Computed values

rVV10 gives Sn$_4$AuAg (P4/mmm) a cell volume V (Z = 1) of 162.8 Å³ and a volume per atom of 27.14 Å³. r2SCAN meta-GGA gives ScZr4Ni5Sn5 (R3m) a cell volume (hexagonal axes) of 859.5 Å³ and a number of formula units Z of 3. MACE-MPA-0 (machine-learned potential) gives InCuAuCo (F$\bar{4}$3m) a volume of the conventional unit cell of 246.0 Å³ and a number of atoms in the cell of 16. DFT-LDA gives NiRhSc$_2$ (P4/mmm) a unit-cell volume (4 atoms) of 60.97 Å³. r2SCAN meta-GGA gives CuCsO (Cmcm) a cell volume (Z = 4) of 313.1 Å³ and a volume per atom of 26.09 Å³. PET-OMat-S (machine-learned potential) predicts that Ag$_3$Ca$_3$P$_2$As (P$\bar{6}$) has a unit cell volume of 186.7 Å³ and a number of atoms in the cell of 9. MACE-MPA-0 (machine-learned potential) predicts that AuRuTa (I4mm) has a unit cell volume (Z = 2) of 98.93 Å³ and a volume per atom of 16.49 Å³. SCAN gives CsCl-type HfCo a volume of the conventional unit cell (2 atoms) of 31.09 Å³. r2SCAN meta-GGA predicts that Bi$_2$AcLi$_2$Rb (C2/m) has a cell volume V of 405.9 Å³ and a number of atoms in the cell of 12. DFT (PBEsol) gives VAu2 (Cmcm) a unit cell volume (Z = 4) of 192.2 Å³. r2SCAN meta-GGA gives Mg2Cd3SeSTe3 (C2221) a unit cell volume (40 atoms) of 1247 Å³. MS-B86bl predicts that RuLaSr$_2$O$_6$ (P$\bar{1}$) (remark: not the ground state) has a cell volume V of 150.8 Å³, a number of atoms in the cell of 10 and a volume per atom of 15.08 Å³. DFT-LDA predicts that ordered MgSe$_{0.5}$Te$_{0.5}$ (R3m) has a unit cell volume (hexagonal axes, 12 atoms) of 352.1 Å³. PET-OMAD-S (machine-learned potential) predicts that Al$_3$Ta$_4$ (I4/mmm) has a unit cell volume (Z = 2) of 238.2 Å³. r2SCAN meta-GGA predicts that Ti6MnCo5 (Immm) has a unit cell volume of 317.8 Å³, a number of atoms in the cell of 24 and a volume per atom of 13.24 Å³. DFT (PBEsol) gives K2Mg2PBi (P4mm) a unit cell volume of 171.8 Å³ and a number of formula units Z of 1.